Calculated properties

Q: What does r2SCAN+rVV10 give for O3-type NaCrS2 in R-3m?
A: The total magnetic moment is 3.00 μB per formula unit.

Q: What does r2SCAN give for YMn4B4 in P2/c?
A: The M_tot per f.u. is 0.00 Bohr magnetons.

Task: estimate the r2SCAN+rVV10 result for Cu2CdSiS4 in Pc, #7.
Answer: magnetic moment 0.00 μB/formula unit

Task: estimate the r2SCAN result for FePd6C in R-3, #148.
Answer: net moment 3.71 μB/formula unit

Q: What does r2SCAN+rVV10 give for HfNb2Mo in Immm?
A: The magnetic moment is 0.00 μB/formula unit.

Task: estimate the r2SCANh result for MnSc7V8O32 in P1, #1 (remark: the magnetic order is undecided).
Answer: net magnetic moment 4.00 μB per formula unit

Task: estimate the r2SCAN result for Li2Ru2B3 in I4/mmm, #139.
Answer: total spin moment 0.00 μB per formula unit

Q: What does r2SCAN+rVV10 give for LiBi2 in C2/m?
A: The net moment per formula unit is 0.00 μB.

Task: estimate the r2SCAN result for Mn2Ir4TlAl in P4/mmm, #123 (remark: not the ground state).
Answer: net magnetic moment 7.37 μB per formula unit

Q: What does r2SCAN+rVV10 give for CsCd2NpBr8 in P-3, #147?
A: The total spin moment per formula unit is 4.00 μB.

Q: What does r2SCAN give for cubic CaNbF6?
A: The magnetic moment is 0.00 μB per formula unit.

Task: estimate the PBE+U result for Sr3Mn2WO9 in P63mc (remark: another spin order may be lower).
Answer: magnetic moment 8.00 μB per formula unit

Q: What does PBE give for α-MnMoO4 (remark: in its own antiferromagnetic order)?
A: The total spin moment is 0.00 μB per formula unit.

Q: What does r2SCAN give for LiZrCoSi in P42/mmc (remark: another spin order may be lower)?
A: The total magnetic moment per formula unit is 0.60 μB.

Task: estimate the r2SCAN+rVV10 result for KAlHfSiN4 in P21/m, #11.
Answer: net magnetic moment 0.00 μB per formula unit

Task: estimate the PBE+U result for CuMnTiO4 in Imma, #74.
Answer: magnetic moment per formula unit 0.00 μB

Task: estimate the SCAN result for VReFe4 in F-43m, #216 (remark: doubtful; another spin order may be lower).
Answer: total spin moment per formula unit 8.34 μB

Q: What does PBE give for Os3Ga2B2 in Cmmm, #65?
A: The M_tot per f.u. is 0.00 Bohr magnetons.

Q: What does BLYP give for K3Cr2P3S12 in P21/c, #14 (remark: it relaxed far from the starting structure; in its own antiferromagnetic order)?
A: The net moment is 0.00 μB/formula unit.

Task: estimate the r2SCANh result for LaLuSe3 in Cmcm, #63.
Answer: total spin moment 0.00 μB/formula unit

Task: estimate the r2SCAN result for RbAgO2 in Cmcm, #63.
Answer: magnetic moment 0.00 μB/formula unit

Q: What does r2SCAN give for AgMnSnS4 in Imma, #74?
A: The magnetic moment is 0.00 μB/formula unit.

Q: What does r2SCAN+U give for Ra2Ni(OH)6 in P21/c?
A: The net magnetic moment is 0.00 μB per formula unit.

Task: estimate the r2SCAN result for Fe2Co3Pd2 in C2/m, #12 (remark: another spin order may be lower).
Answer: net moment per formula unit 11.94 μB

Q: What does r2SCAN give for ScWGe2 in Pnma, #62?
A: The M_tot per f.u. is 0.00 Bohr magnetons.

Task: estimate the PBE result for Li7AlSi2 in R-3m, #166.
Answer: magnetic moment per formula unit 0.00 μB

Task: estimate the PBE0 result for NaLi2AlF6 in I41/acd, #142.
Answer: total magnetic moment 0.00 μB per formula unit

Task: estimate the r2SCAN result for KLiWO4 in Cc, #9.
Answer: total magnetic moment 0.00 μB per formula unit

Q: What does PBE give for Co2Ni2SiGe in P3m1, #156?
A: The magnetic moment is 0.44 μB/formula unit.

Task: estimate the r2SCAN result for Sr2ScSn2 in P4/mbm, #127.
Answer: total spin moment 0.00 μB per formula unit

Q: What does r2SCAN give for Ca3Zr4TaN8 in R-3m, #166?
A: The magnetic moment is 0.00 μB/formula unit.

Task: estimate the r2SCAN+U result for K2Ni2Si2O7 in C2/m, #12.
Answer: magnetic moment per formula unit 0.00 μB